Computed values

TiPdGe (P$\bar{6}$2m, no. 189) was studied in PET-MAD-S 1.6 (machine-learned potential), where its cell volume equals 139.8 Å³ and its number of formula units Z equals 3.

Within r²SCAN+U, rubidium manganese trichloride (RbMnCl$_3$) (P6$_3$/mmc, no. 194) is found to have a unit cell volume of 272.1 Å³, a number of formula units Z of 2 and a volume per atom of 27.21 Å³.

ScInAlGaN4 (Cm) was studied in HSE12s, where its unit cell volume equals 165.7 Å³ and its number of formula units Z equals 2.

Mg2CrAu (P21/m) was studied in DFT-r2SCAN, where its unit-cell volume equals 1412 Å³ and its number of atoms in the cell equals 80.

Within PET-OMAD-S (machine-learned potential), NaGaSeTe (P4/mmm, no. 123) is found to have a volume of the unit cell (4 atoms) of 94.24 Å³.

Within r²SCAN+rVV10, Rh$_4$CuIn$_5$ (P4/m, no. 83) is found to have a cell volume of 162.9 Å³, a number of formula units Z of 1 and a volume per atom of 16.29 Å³.

Within DFT-r2SCAN, Nb$_5$In$_2$ (C2/m, no. 12) is found to have a cell volume (Z = 2) of 266.1 Å³.

Ca2YIr4Ge4 (I-42m) was studied in DFT-r2SCAN, where its conventional cell volume (Z = 2) equals 434.3 Å³.

Within DFT-r2SCAN, LaRuIn4 (Pmma) is found to have a conventional cell volume (12 atoms) of 282.9 Å³ and a volume per atom of 23.57 Å³.

Ta$_2$FeCoSb$_2$ (P$\bar{4}$m2, no. 115) was studied in DFT-r2SCAN, where its cell volume equals 103.9 Å³ and its number of formula units Z equals 1.

Li$_3$AsSe$_4$ (P$\bar{4}$3m, no. 215) was studied in DFT-r2SCAN, where its cell volume V (8 atoms) equals 190.6 Å³ and its volume per atom equals 23.83 Å³.

Within DFT-r2SCAN, ScMgGa$_2$ (Amm2, no. 38) is found to have a cell volume (Z = 2) of 157.5 Å³.

Within SevenNet-0 (machine-learned potential), Li$_3$MgV$_2$Pd$_{18}$ (I4mm, no. 107) is found to have a unit-cell volume of 718.6 Å³ and a number of formula units Z of 2.

Li2AgSi2 (I41/amd) was studied in DFT-r2SCAN, where its unit cell volume equals 313.2 Å³, its number of atoms in the cell equals 20 and its volume per atom equals 15.66 Å³.

Within DFT-PBEsol, T′-lanthanum cuprate (I4/mmm, no. 139) is found to have a unit cell volume (Z = 2) of 196.0 Å³.

Within DFT-r2SCAN, Nb$_3$V$_8$Pt (R3m, no. 160) is found to have a volume of the unit cell (hexagonal axes) of 529.6 Å³, a number of atoms in the cell of 36 and a volume per atom of 14.71 Å³.